Calculated properties

When AgCN (R3m, rhombohedral) (ε<sub>biax</sub> = +1% in the (11-20) plane) is calculated with HSE06+D3, the lattice strain perpendicular to the (11-20) planes is -0.590 %.